Simulation summary

| Formula | Space group | Method | Superconducting temperature by isotropic Eliashberg theory in r2SCAN [K] |
|---|---|---|---|
| ScHf5C6 | P4/mmm, tetragonal | isotropic Eliashberg theory in r2SCAN | 0.0 |